First-principles data

tetragonal thorium aluminum silicide (Th2AlSi2) (No. 127) was studied in r²SCAN, where its shear modulus equals 57 GPa and its tensile modulus equals 143 GPa. FeC2O4·2H2O (C2/c) was studied in r²SCAN+U+rVV10 and HSE06, where its wavenumber of the most intense infrared band equals 3414 cm-1, its integrated IR intensity (strongest peak) equals 3775 km/mol, its sum of infrared (IR) band intensities equals 11525 km/mol and its highest infrared-active longitudinal optical mode frequency equals 3522 cm-1. orthorhombic BaIn2Se2S2 (No. 66) (at 600 kelvin) was studied in r²SCAN+rVV10, where its lattice thermal conductivity κ_L in the a direction equals 1.7 W m⁻¹ K⁻¹, its lattice thermal conductivity along the b axis equals 1.0 W m⁻¹ K⁻¹ and its lattice thermal conductivity κ_l in the c direction equals 1.0 W m⁻¹ K⁻¹. tetragonal Mg4PdIn3 intermetallic (No. 123) was studied in r²SCAN, where its reflectivity at 450 nm equals 76 %, its reflectivity at 550 nm equals 82 %, its reflectivity at 633 nm equals 81 % and its reflectivity at 650 nm equals 83 %. cubic lanthanum yttrium oxide (La3YO) (No. 221) was studied in r²SCAN+rVV10, where its shear modulus equals 30.0 GPa, its tensile modulus equals 76.1 GPa, its transverse contraction ratio equals 0.27, its ρ equals 6.29 g/cm³, its inverse volume compressibility equals 54.8 GPa and its universal anisotropy equals 0.36. Within r²SCAN+rVV10, amorphous Ga2O3-SnO2-In2O3-ZnO (28.2 mol% ZnO, 19.5 mol% Ga2O3 and 14.8 mol% In2O3, balance SnO2) (remark: a learned potential made the glass; this method failed its lab check; its conductivities tend to be low) is found to have an Allen–Feldman κ at 600 K of 0.900 W m⁻¹ K⁻¹. Within r²SCAN, tetragonal Rh4Pt5 intermetallic (No. 139) is found to have an elastic constant C11 of 398 GPa, an elastic constant C12 of 144 GPa, an elastic constant C13 of 194 GPa, an elastic constant C33 of 338 GPa, an elastic constant C44 of 127 GPa and an elastic constant C66 of 72.9 GPa. BePt/Al2O3 was studied in r²SCAN (remark: a learned potential made the glass; this method failed a lab check: effective work function on HfO₂), where its gate electrode EWF equals 4.43 eV. Within GGA-PBEsol, rhombohedral HgAlAsSe (No. 160) is found to have a lowest zone-centre optic mode frequency (negative when imaginary) of 32.24 cm-1. hexagonal TlNiF3 was studied in HSE, where its computed smallest direct band-gap energy E_g,dir equals 5.09 eV and its computed E_g (with SOC) equals 5.02 eV. Holes in the valence band of tetragonal YbGa5 intermetallic (No. 139) was studied in r²SCAN + spin-orbit coupling (remark: The undoped crystal's own electrons and holes change the coefficient by 10 μV/K or more up to 10²¹ per cm³ at 300 K, up to 10²¹ at 600 K and up to 10²¹ at 900 K, and the second set's often at heavier doping and lower temperature too. Those values, of which some even have their sign reversed, hang on the overlap, and on giving electrons and holes the same relaxation time. r2SCAN can close a real gap), where its thermoelectric power (TEP) at 900 K with doping of 1e+18 per cubic centimetre equals -30 μV/K, its thermoelectric power (TEP) at 900 K with doping of 1e+19 per cubic centimetre equals -30 μV/K, its thermoelectric power (TEP) at 900 K with doping of 1e+20 per cubic centimetre equals -31 μV/K and its thermoelectric power (TEP) at 900 K with doping of 1e+21 per cubic centimetre equals -37 μV/K. Within r²SCAN+U+rVV10, triclinic thallium manganese chloride (Tl3MnCl6) (No. 2) is found to have an E_hull of 49 meV atom⁻¹, a ρ of 5.31 g/cm³ and a formation energy per atom including spin-orbit coupling of -1.180 eV per atom. tetragonal Ag4TeS4 (No. 87) was studied in HSE, where its computed bandgap equals 0.0 eV. Within r²SCAN, Zn2Ga3 (C2/m) is found to have a plasma frequency ω_p of 10.36 eV, a Fermi velocity v_F (rms) of 14.4 ×10⁵ m/s, a product of electrical resistivity ρ and carrier mean free path λ of 7.09 ×10⁻¹⁶ Ω m², a lowest plasma frequency ω_p of 9.60 eV, a maximum Drude plasma frequency of 11.33 eV and a ρλ along the most favorable axis of 6.15 ×10⁻¹⁶ Ω m². Within r²SCAN, tetragonal HfPd6Zn intermetallic (No. 123) is found to have a hafnium electric field gradient (V_zz) of -7.06 ×10²¹ V/m², a quadrupole asymmetry parameter for hafnium of 0.00, a magnitude of the Hf quadrupole coupling constant of 575 MHz, a maximum hafnium nuclear quadrupole resonance (NQR) frequency of 123 MHz, a zinc electric field gradient (V_zz) of 0.80 ×10²¹ V/m² and a quadrupole asymmetry parameter for zinc of 0.00. rhombohedral KAg2SbCl6 (No. 148) was studied in DFT-LDA (remark: doubtful), where its reciprocal of the direction-averaged inverse hole effective mass equals 4.553 m_e. Within r²SCAN, normal spinel MnGa2O4 (remark: not the ground state; doubtful) is found to have a reciprocal of the direction-averaged inverse hole effective mass of 1.379 m_e. Within r²SCAN, orthorhombic CrFe2Rh intermetallic (No. 25) is found to have an absorption cross section per unit volume of a small sphere in water from 400 to 700 nm of 11 μm²/μm³ and an absorption cross section per unit volume of a small sphere in water from 700 to 1350 nm of 3.6 μm²/μm³. Within vdW-DF-cx, MnAu2 (I4/mmm) is found to have an atomic volume of 16 Å³/atom. monoclinic BaCa4Ag2 intermetallic (No. 11) was studied in r²SCAN, where its Bader volume averaged over Ba sites equals 37.6 Å³, its Bader volume averaged over Ca sites equals 23.6 Å³ and its Bader volume averaged over Ag sites equals 59.1 Å³. hexagonal potassium sulfide (K2S) (No. 194) was studied in r²SCAN+rVV10, where its bulk-to-shear modulus ratio equals 2.14, its speed of longitudinal sound waves equals 4.19 km s⁻¹, its shear sound velocity equals 2.25 km s⁻¹, its average sound velocity equals 2.51 km s⁻¹, its T_Debye equals 247 K and its theoretical minimum κ_L equals 0.53 W m⁻¹ K⁻¹. Within r²SCAN, Sr3Pt3Ga8 (Immm) is found to have a reflectivity at 450 nm of 52 %, a reflectivity at 550 nm of 57 %, a reflectivity at 633 nm of 59 % and a reflectivity at 650 nm of 59 %. Within r²SCAN, kappa-phase Zr9Mo4Fe is found to have an inverse volume compressibility of 119 GPa. La2O2(CO3) (Ama2) was studied in r²SCAN, where its barrier height for polarisation switching, upper bound equals 406 meV atom⁻¹, its upper bound on the ideal switching field equals 197 MV/cm and its energy difference ΔE (non-polar reference minus polar structure) equals 406 meV atom⁻¹.